compound & space group & case & functional & heat of solution of Cu [eV] & heat of solution of Cu at saturation [eV] & change of volume by one atom of Cu [Å³] & excess of the heat at saturation over that from the element [eV] \\
\hline
W2B3 & P63/mmc & copper dissolved at low concentration & r²SCAN & 1.59 & 1.59 & -2.0 & 0.00 \\